DFT results

HSE06 gives the oxygen 1s core state in monoclinic AlO₄W in C2/m a binding energy with respect to the top of the valence band of 528.48 eV.